## SrLa2Ti3O10 [Cmcm]
DFT-r2SCAN results
magnetic moment: 0.00 μB/formula unit

## orthorhombic GeSe$_{3}$S [Ama2, No. 40]
r²SCAN+rVV10 results
magnetic moment: 0.00 μB/formula unit

## rhombohedral ScLiSe$_{2}$ [R$\bar{3}$m, No. 166]
DFT-r2SCAN results
magnetic moment: 0.00 μB/formula unit

## orthorhombic Be$_{3}$CaO$_{4}$ [Ama2, No. 40]
DFT-HSE06 results
magnetic moment: 0.00 μB/formula unit

## trigonal Ni$_{2}$IrV$_{2}$Si$_{4}$ [P3m1, No. 156]
SCAN+rVV10 results
remark: another spin order may be lower
magnetic moment: 1.77 μB/formula unit

## hexagonal Al$_{6}$Ga$_{2}$Fe [P$\bar{6}$2m, No. 189]
DFT-r2SCAN results
magnetic moment: 0.00 μB/formula unit

## trigonal Ni$_{2}$PtPdCo$_{2}$ [P3m1, No. 156]
DFT-PBE results
remark: another spin order may be lower
magnetic moment: 5.58 μB/formula unit

## cubic Cr1 Ru1 Ti2 [#225]
rSCAN results
remark: another spin order may be lower
magnetic moment: 1.73 μB/formula unit